Calculated properties

According to PBE+D3(BJ), trigonal HfSSe (P3m1, no. 156) has a unit-cell volume (Z = 1) of 68.58 Å³ and a volume per atom of 22.86 Å³.
According to PET-OMat-S (machine-learned potential), monoclinic RbNaAg₂Se₂Te₄ (C2, no. 5) has a cell volume (20 atoms) of 661.1 Å³.
At the MACE-MPA-0 (machine-learned potential) level, trigonal TiCrAlC (P-3m1, no. 164) shows a unit cell volume of 99.49 Å³, a number of formula units Z of 2 and a volume per atom of 12.44 Å³.
According to r²SCAN, orthorhombic Sc₃Bi₂Se (Immm, no. 71) has a unit-cell volume (Z = 2) of 298.4 Å³ and a volume per atom of 24.87 Å³.
At the PBEsol level, monoclinic Ta₂Al₃ (C2/m, no. 12) shows a unit cell volume (10 atoms) of 163.2 Å³.
According to HISS, trigonal Pt₃Pd₂Cu (P-3m1, no. 164) has a volume of the conventional unit cell (Z = 1) of 87.04 Å³.
At the PBEsol level, rhombohedral Mg₂Zn₂S₃Se (R3m, no. 160) shows a unit cell volume (hexagonal axes) of 519.5 Å³ and a number of formula units Z of 3.
At the r²SCAN level, orthorhombic HfMnGe (Pnma, no. 62) shows a unit cell volume (12 atoms) of 197.9 Å³.
At the BEEF-vdW level, Zr4Ta4TeSe3 (I4mm) shows a cell volume V (24 atoms) of 525.5 Å³ and a volume per atom of 21.90 Å³.
According to r2SCAN-L, hexagonal TiNbCAs (P6₃mc, no. 186) has a unit cell volume (Z = 2) of 110.8 Å³ and a volume per atom of 13.85 Å³.
At the BLYP level, trigonal NiCu₂ (P-3m1, no. 164) shows a unit cell volume of 35.89 Å³, a number of atoms in the cell of 3 and a volume per atom of 11.96 Å³.
At the PBEsol level, orthorhombic LiLa₂O₃H (Immm, no. 71) shows a conventional cell volume of 168.8 Å³ and a number of atoms in the cell of 14.
At the MACE-MPA-0 (machine-learned potential) level, hexagonal close-packed zinc shows a volume of the unit cell (2 atoms) of 30.37 Å³ and a volume per atom of 15.18 Å³.
According to EAM (force field), cubic CoAg₃ (Pm-3m, no. 221) has a volume of the unit cell of 62.51 Å³ and a number of formula units Z of 1.
At the r²SCAN level, cubic NiRhCuSn (F-43m, no. 216) shows a cell volume of 222.1 Å³ and a number of atoms in the cell of 16.
According to r2SCAN+rVV10, Ta4OsFe3 (P4/mmm) has a cell volume V of 118.0 Å³, a number of formula units Z of 1 and a volume per atom of 14.75 Å³.